DFT results

Si3F10 in P-1 by hybrid DFT (HSE06) => cell volume (Z = 2) 486.5 Å³
CaBi2O4 in R-3m by rVV10 => cell volume (hexagonal axes, Z = 3) 395.9 Å³